DFT results

bcc In by MACE-MPA-0 (machine-learned potential) → unit cell volume 55.00 Å³, number of atoms in the cell 2, volume per atom 27.50 Å³